AuIn8 in I4/mmm, (100) surface, 14.7 Å film | r2SCAN | DOS within ~0.2 eV of EF 0.410 states/eV per atom